Computed values

[r2SCAN+rVV10] trigonal BeAlAsTe (P3m1): net moment = 0.00 μB/formula unit
[r2SCAN] tetragonal CaPd7Sb (P4/mmm): net moment = 0.00 μB/formula unit
[r2SCAN+rVV10] tetragonal NbSiSb (P4/nmm): total spin moment per formula unit = 0.00 μB
[r2SCAN] cubic NbIrZn (F-43m): total spin moment per formula unit = 1.09 μB
[r2SCAN0] forsterite (Mg2SiO4) (Pnma): net moment per formula unit = 0.00 μB
[r2SCAN+rVV10] Th3Sn2N2 (C2/m): magnetic moment = 0.00 μB/formula unit
[HSE06] Gd2O3 (Ia-3): total magnetic moment = 0.00 μB/formula unit
[r2SCAN] hexagonal LuCoSi2 (P63/mmc): magnetic moment per formula unit = 0.00 μB
[r2SCAN] orthorhombic Ru3O4 (Pmn21): total magnetization per formula unit = 0.00 μ_B
[r2SCAN] tetragonal Sr2TiMnO6 (P4/mmm) (remark: not the ground state): magnetic moment = 3.06 μB/formula unit
[optB88-vdW] hexagonal Sc5Pb3 (P63/mcm): magnetic moment per formula unit = 0.00 μB
[r2SCAN] tetragonal RhPd2 (I4/mmm): net moment = 2.24 μB/formula unit
[r2SCAN] monoclinic B2As (C2/m): magnetic moment = 0.00 μB/formula unit
[r2SCAN+U] cubic LiCrO2 (Fd-3m): magnetic moment per formula unit = 0.00 μB
[r2SCAN] tetragonal NbMoO4 (I41md): total magnetization per formula unit = 0.00 μ_B
[r2SCAN+rVV10] CrB2O3F2 (C2/m): magnetic moment = 0.00 μB/formula unit
[r2SCAN] tetragonal Nb2Co2GaSb (I-42d): total magnetic moment = 0.00 μB/formula unit
[r2SCAN] monoclinic Cu2Ti2O5 (Cm): magnetic moment = 0.00 μB/formula unit
[PBEsol] cubic MgHf2Mo (Fm-3m): magnetic moment per formula unit = 0.00 μB
[r2SCAN+rVV10] triclinic KBaRh3PtBi4 (P-1): net magnetic moment = 0.00 μB per formula unit
[r2SCAN+D4] rhombohedral Bi8Te3 (R-3m): total magnetic moment = 0.00 μB/formula unit
[r2SCAN+U] NaCo2O4 (I41/amd): net magnetic moment = 0.00 μB/formula unit
[PBE] orthorhombic HfCrAl6 (Cmmm): magnetic moment = 1.13 μB/formula unit
[r2SCAN+rVV10] AgBiO2 (P21/m): net magnetic moment = 0.00 μB per formula unit
[r2SCAN] monoclinic Sr2(AsO4)Cl (P21/c): total magnetization per formula unit = 0.00 μ_B
[MS2] NiAs-type CrTe (P63/mmc): total spin moment per formula unit = 3.63 μB
[r2SCAN] orthorhombic YNiIn2 (Cmcm): magnetic moment per formula unit = 0.00 μB
[vdW-DF-C09] tetragonal CoAg5 (P4/mmm) (remark: another spin order may be lower): net magnetic moment = 1.73 μB/formula unit
[PBE] Mn2CdZnO4 (P4/mmm) (remark: not the ground state): total magnetic moment = 9.92 μB per formula unit
[HSE06] Li2WO4 (P2/c): magnetic moment = 0.00 μB per formula unit
[BEEF-vdW] hexagonal V5Ge3 (P63/mcm): net magnetic moment = 0.90 μB/formula unit
[r2SCAN+rVV10] hexagonal MoI3 (P63/mcm): total spin moment = 0.00 μB per formula unit